{"formula": "hexagonal Ti (10-11) on hexagonal CaTa4O11 (11-20)", "xc": "r²SCAN+rVV10", "remark": "this method failed a lab check: work of separation", "work of separation [J m-2]": 3.06}
{"formula": "hexagonal Ru (0001) on monoclinic Nb2O5 (100)", "xc": "r²SCAN+rVV10", "remark": "this method failed a lab check: work of separation", "work of separation [J m-2]": 1.89}
{"formula": "tetragonal CuAl2 (110) on cubic C (100)", "xc": "r²SCAN+rVV10", "remark": "this method failed a lab check: work of separation", "work of separation [J m-2]": 3.21}
{"formula": "hexagonal C (0001) on monoclinic ZrSe3 (001)", "xc": "r²SCAN+rVV10", "remark": "this method failed a lab check: work of separation", "work of separation [J m-2]": 0.31}
{"formula": "Ag(111) on BN(0001) (layered boron nitride structure)", "expt.": "Ag on BN (cubic): work of adhesion = 0.18 J/m² (polycrystal, liquid metal, high pressure high temperature contact, from solidified droplets, wetting angle)", "xc": "r²SCAN+rVV10", "remark": "this method failed its lab check", "work of separation [J m-2]": 0.44, "adhesion energy Wad (capped at twice the metal's surface energy) [J m-2]": 0.44, "contact angle [degrees]": 130}
{"formula": "SiO2 (001) (I-42d) on cubic NaCl (100)", "xc": "r²SCAN+rVV10", "work of separation [J m-2]": 0.44, "shortest interatomic distance across the interface [angstrom]": 2.08, "interface dipole Δ [eV]": 1.67}
{"formula": "fcc Al (111) on orthorhombic GeF2 (101)", "xc": "r²SCAN+rVV10", "remark": "this method failed a lab check: work of separation", "work of separation [J m-2]": 0.541}
{"formula": "monoclinic TaAs2 (20-1) on tetragonal V3B2 (201)", "xc": "r²SCAN+rVV10", "work of separation [J m-2]": 3.19, "shortest interatomic distance across the interface [angstrom]": 2.00, "work function of the film minus that of the substrate [eV]": 0.592}
{"formula": "P63/mmc Ti2AlC(0001) on Pnma Sb2S3(100)", "xc": "r²SCAN+rVV10", "remark": "this method failed a lab check: work of separation", "work of separation [J m-2]": 3.71}
{"formula": "orthorhombic MoO3 (100) on orthorhombic FeSe2 (101)", "xc": "r²SCAN+rVV10", "work of separation [J m-2]": 0.35, "shortest interatomic distance across the interface [angstrom]": 2.89, "interface dipole Δ [eV]": 2.00}
{"formula": "D022 NbGa3 (001) on cubic TaN (100)", "xc": "r²SCAN+rVV10", "work of separation [J m-2]": 2.55, "shortest interatomic distance across the interface [angstrom]": 2.23, "work function of the film minus that of the substrate [eV]": 1.29}
{"formula": "cubic LaP (100) on rock-salt MgO (100)", "xc": "r²SCAN+rVV10", "work of separation [J m-2]": 0.59, "shortest interatomic distance across the interface [angstrom]": 2.85, "interface dipole Δ [eV]": 0.69}
{"formula": "hexagonal Mg3BN3 (10-10) on tetragonal HfO2 (100)", "xc": "r²SCAN+rVV10", "work of separation [J m-2]": 2.02, "shortest interatomic distance across the interface [angstrom]": 1.98, "interface dipole Δ [eV]": -0.55}
{"formula": "orthorhombic TiSi (110) on tetragonal Dy2O2Te (102)", "xc": "r²SCAN+rVV10", "remark": "this method failed a lab check: work of separation", "work of separation [J m-2]": 1.10}
{"formula": "Au (001) in contact with Mo-ended MoB2 (0001)", "xc": "r²SCAN+rVV10", "work of separation [J m-2]": 3.74, "adhesion energy Wad (capped at twice the metal's surface energy) [J m-2]": 2.79, "contact angle [degrees]": 0, "interface distance d_int [angstrom]": 2.16}
{"formula": "tetragonal ZrO2 (001) on tetragonal BiOI (001)", "xc": "r²SCAN+rVV10", "work of separation [J m-2]": 0.23, "shortest interatomic distance across the interface [angstrom]": 3.24, "interface dipole Δ [eV]": 0.11}
{"formula": "Fd-3m YRh2(110) on I4/mcm Ba3SiO5(112)", "xc": "r²SCAN+rVV10", "remark": "this method failed a lab check: work of separation", "work of separation [J m-2]": 1.54}
{"formula": "Fd-3m HfMo2(100) on I-42d CaGeN2(001)", "xc": "r²SCAN+rVV10", "remark": "this method failed a lab check: work of separation", "work of separation [J m-2]": 4.35}
{"formula": "Pm-3m KZnF3(100) on Fd-3m Ge(100)", "xc": "r²SCAN+rVV10", "work of separation [J m-2]": 0.841, "shortest interatomic distance across the interface [angstrom]": 2.24, "interface dipole Δ [eV]": -0.373}
{"formula": "cubic antiperovskite Ca3PN (110) on cubic Si (110)", "xc": "r²SCAN+rVV10", "work of separation [J m-2]": 1.70, "shortest interatomic distance across the interface [angstrom]": 1.69, "interface dipole Δ [eV]": -3.25}
{"formula": "cubic K2SnCl6 (111) on hexagonal InGaO3 (0001)", "xc": "r²SCAN+rVV10", "work of separation [J m-2]": 0.28, "shortest interatomic distance across the interface [angstrom]": 2.90, "interface dipole Δ [eV]": -0.57}
{"formula": "Ag(111) on LaGaO3(120) (orthorhombic perovskite structure)", "xc": "r²SCAN+rVV10", "remark": "this method failed a lab check: a work of adhesion's change between two substrates", "work of separation [J m-2]": 0.79, "adhesion energy Wad (capped at twice the metal's surface energy) [J m-2]": 0.79, "contact angle [degrees]": 111}
{"formula": "InSe (0001) (P-6m2) on rhombohedral Al4C3 (0001)", "xc": "r²SCAN+rVV10", "work of separation [J m-2]": 0.33, "shortest interatomic distance across the interface [angstrom]": 3.15, "interface dipole Δ [eV]": 0.10}
{"formula": "Pm-3m HfIr3(100) on Fd-3m TiW(100) [bcc (100)]", "xc": "r²SCAN+rVV10", "work of separation [J m-2]": 5.71, "shortest interatomic distance across the interface [angstrom]": 2.32, "work function of the film minus that of the substrate [eV]": 1.32}
{"formula": "orthorhombic SrNbO3 (101) on fcc Cu (100), fit 2", "xc": "r²SCAN+rVV10", "work of separation [J m-2]": 1.74, "shortest interatomic distance across the interface [angstrom]": 2.14, "work function of the film minus that of the substrate [eV]": -2.51}
{"formula": "Fm-3m Ir(111) on P63/mmc BN(0001)", "xc": "r²SCAN+rVV10", "remark": "this method failed a lab check: work of separation", "work of separation [J m-2]": 0.56}
{"formula": "R-3m AgScO2(0001) on Fm-3m CeO2(111)", "xc": "r²SCAN+rVV10", "work of separation [J m-2]": 0.888, "shortest interatomic distance across the interface [angstrom]": 2.02, "interface dipole Δ [eV]": -0.335}
{"formula": "P42/ncm AuBr(001) on P63/mmc WSe2(0001)", "xc": "r²SCAN+rVV10", "work of separation [J m-2]": 0.249, "shortest interatomic distance across the interface [angstrom]": 3.59, "interface dipole Δ [eV]": -0.0349}
{"formula": "cubic RbF (100) on cubic SrTiO3 (100), fit 2", "xc": "r²SCAN+rVV10", "work of separation [J m-2]": 0.579, "shortest interatomic distance across the interface [angstrom]": 1.97, "interface dipole Δ [eV]": -2.26}
{"formula": "body-centered tetragonal In (110) on wurtzite-derived Mg2PN3 (100)", "xc": "r²SCAN+rVV10", "remark": "this method failed a lab check: work of separation", "work of separation [J m-2]": 0.85}
{"formula": "P-3m1 CaCd2P2(0001) on P63/mmc MoTe2(0001)", "xc": "r²SCAN+rVV10", "work of separation [J m-2]": 0.472, "shortest interatomic distance across the interface [angstrom]": 3.19, "interface dipole Δ [eV]": -0.465}
{"formula": "orthorhombic ScAlN2 (010) [wurtzite (10-10)] on monoclinic BiScO3 (010)", "xc": "r²SCAN+rVV10", "work of separation [J m-2]": 1.80, "shortest interatomic distance across the interface [angstrom]": 2.00}